SrZnGa$_3$ in I4mm, #107; r²SCAN; first-neighbor distance r(Zn–Ga) 2.52 Å; first-neighbor distance r(Sr–Ga) 3.29 Å
Pb$_2$MgO$_2$Cl$_2$ in C2/m, #12; r²SCAN+rVV10; first-neighbor distance r(Mg–O) 1.98 Å; first-neighbor distance r(Pb–O) 2.31 Å; first-neighbor distance r(Mg–Cl) 2.59 Å
ZrFe$_3$B$_2$ in P6/mmm, #191; r²SCAN; first-neighbor distance r(Fe–B) 2.12 Å; first-neighbor distance r(Zr–B) 2.79 Å
C$_8$H$_{10}$KNO$_6$S in P-1, #2; r²SCAN+rVV10; first-neighbor distance r(O–S) 1.45 Å; first-neighbor distance r(K–O) 2.68 Å
SrSe in P6$_3$/mmc, #194; r²SCAN+rVV10; first-neighbor distance r(Sr–Se) 3.14 Å
CsLiZnTe$_2$ in I-4m2, #119; r²SCAN+rVV10; first-neighbor distance r(Li–Te) 2.72 Å; first-neighbor distance r(Zn–Te) 2.72 Å; first-neighbor distance r(Cs–Te) 3.90 Å
TlNpBr$_5$ in C2/c, #15; r²SCAN+rVV10; first-neighbor distance r(Np–Br) 2.69 Å; first-neighbor distance r(Tl–Br) 3.29 Å
LaY2Ir in Pnma; r²SCAN; first-neighbor distance r(La–Ir) 2.72 Å; first-neighbor distance r(Y–Ir) 2.85 Å